Simulation summary

scandium digermanide (C2/m)
functional: DFT (PBEsol)
average first-shell bond length around the Ge site: 2.529 Å